DFT results

stannite-type Cu₂ZnSiTe₄ (at 1.5 GPa) was studied in PET-OMat-S (machine-learned potential), where its lowest zone-centre optic mode frequency (negative when imaginary) equals 49.77 cm^-1. 2H-CuAlO₂ was studied in hybrid DFT (HSE06), where its lowest zone-centre optic mode frequency (negative when imaginary) equals 71.29 cm^-1. Within DFT (PBEsol), Y₃O₄I (P4/mmm) is found to have a lowest zone-centre optic mode frequency (negative when imaginary) of 18.62 cm^-1. Within PET-OMat-S+D3(BJ) (machine-learned potential), Rb₂CdCl₂Br₂ (I4/mmm) is found to have a lowest zone-centre optic mode frequency (negative when imaginary) of 40.90 cm^-1. Within LC-ωPBE, chalcopyrite CuAlSe₂ is found to have a lowest zone-centre optic mode frequency (negative when imaginary) of 67.98 cm^-1. Within PET-MAD-S 1.6 (machine-learned potential), Mg₂Y₂CuAu₃ (I4mm) is found to have a lowest zone-centre optic mode frequency (negative when imaginary) of 32.18 cm^-1. Within HSE06+D3(BJ), In₂Ga₂SSe₃ (Pm) is found to have a lowest zone-centre optic mode frequency (negative when imaginary) of 49.77 cm^-1. KLi₂Bi (R-3m) was studied in PET-OMAD-S+D3(BJ) (machine-learned potential), where its lowest zone-centre optic mode frequency (negative when imaginary) equals 84.25 cm^-1, its mean κ_lat (T = 300 K) equals 2.861 W/m-K, its κL (⊥ c, 300 K) equals 3.687 W/m-K, its c-axis component of the lattice thermal conductivity tensor at 300 K equals 1.208 W/m-K and its direction-averaged lattice contribution to the thermal conductivity at 300 K with every element isotopically pure equals 2.888 W/m-K. Nb₄Mo (I4/m) (-1% biaxial strain in the (001) plane) was studied in DFT (PBEsol), where its lowest zone-centre optic mode frequency (negative when imaginary) equals 166.7 cm^-1. Within DFT (PBEsol), Cu₂SnSiP₄ (I-4) is found to have a lowest zone-centre optic mode frequency (negative when imaginary) of 91.66 cm^-1, a ρph(300 K) in the ab plane of 34.44 μΩ cm, a phonon contribution to the c-axis resistivity at 300 K of 30.58 μΩ cm, an electron-phonon coupling strength λ of 0.489 and an electron MFP at 300 K of 6.073 nm. In₃Al₂P₂As₃ (R3m) (-1% biaxial strain in the (0001) plane) was studied in hybrid DFT (HSE06), where its lowest zone-centre optic mode frequency (negative when imaginary) equals 38.00 cm^-1. Within DFT (r2SCAN), Mg₂PbS₃ (P-3m1) (+2% biaxial strain in the (0001) plane) is found to have a lowest zone-centre optic mode frequency (negative when imaginary) of 66.29 cm^-1, a mean κ_lat (T = 300 K) of 1.757 W/m-K, a κL (⊥ c, 300 K) of 1.811 W/m-K, a c-axis component of the lattice thermal conductivity tensor at 300 K of 1.647 W/m-K and a direction-averaged lattice contribution to the thermal conductivity at 300 K with every element isotopically pure of 1.764 W/m-K. Within MACE-MPA-0 (machine-learned potential), LaMgAl₄ (F-43m) is found to have a lowest zone-centre optic mode frequency (negative when imaginary) of 103.6 cm^-1. Within PET-OMat-S (machine-learned potential), PbCdSnTe₃ (Imm2) is found to have a lowest zone-centre optic mode frequency (negative when imaginary) of -39.85 cm^-1. Within DFT (r2SCAN), TiGeO₄ (I-4m2) is found to have a lowest zone-centre optic mode frequency (negative when imaginary) of 195.3 cm^-1, a direction-averaged optical dielectric constant of 4.857, an isotropically averaged refractive index n(λ → ∞) of 2.204 and a birefringence (ne − no) of 0.024. ZrSe₃ (P2₁/m) (-1.5% biaxial strain in the (001) plane) was studied in GFN1-xTB (tight binding), where its lowest zone-centre optic mode frequency (negative when imaginary) equals 35.06 cm^-1. HgGaBr₄ (P-1) (at 1.5 GPa) was studied in rVV10, where its lowest zone-centre optic mode frequency (negative when imaginary) equals 23.19 cm^-1. SnSi₄ (I-4m2) (on the lattice of GeSi4) was studied in DFT (r2SCAN), where its lowest zone-centre optic mode frequency (negative when imaginary) equals 56.33 cm^-1. Ag₃PS₄ (P-43m) (+1% biaxial strain in the (111) plane) was studied in SOGGA11, where its lowest zone-centre optic mode frequency (negative when imaginary) equals 14.15 cm^-1. BeCdGe₂As₄ (I-4) (+2% uniaxial strain along [001], other dimensions held) was studied in PET-OMat-S (machine-learned potential), where its lowest zone-centre optic mode frequency (negative when imaginary) equals 65.78 cm^-1. InB₃N₄ (P-43m) was studied in DFT (r2SCAN), where its lowest zone-centre optic mode frequency (negative when imaginary) equals 276.6 cm^-1, its mean κ_lat (T = 300 K) equals 9.851 W/m-K and its direction-averaged lattice contribution to the thermal conductivity at 300 K with every element isotopically pure equals 9.918 W/m-K. IrAg₇ (Fm-3m) was studied in DFT (r2SCAN), where its lowest zone-centre optic mode frequency (negative when imaginary) equals 75.80 cm^-1. Within SevenNet-0 (machine-learned potential), AgRu₇ (P4/mmm) is found to have a lowest zone-centre optic mode frequency (negative when imaginary) of -105.2 cm^-1. Ba₂RuRhGe₂ (P-4m2) (+0.5% uniaxial strain along [100]) was studied in hybrid DFT (HSE06), where its lowest zone-centre optic mode frequency (negative when imaginary) equals 63.82 cm^-1.